* IrIn4S2 (iridium indium sulfide) (C2/m, no. 12): r2SCAN+rVV10 volume of the unit cell 331.8 Å³, number of atoms in the cell 14